Calculated properties

Q: What does r2SCAN give for RhCo7 (space group P-6m2) (+2.4% biaxial strain in the (11-20) plane)?
A: The cell parameter a is 5.107 Å, the c-axis length is 4.157 Å, the ρ is 9.329 g/cm^3, the mean nearest-neighbour (NN) spacing is 2.456 Å, the shortest Rh–neighbor distance in the first coordination shell is 2.469 Å and the largest Rh–ligand distance in the first coordination shell is 2.569 Å.

Task: estimate the r2SCAN result for Si hopping between interstitial positions in rutile GeO₂ (+2 charge state) (remark: At the lowest form or the saddle a carrier is only weakly bound, and spreads over much of the supercell).
Answer: migration energy along [0 0 1] 1.77 eV and activation barrier for 3D migration (upper bound) 1.92 eV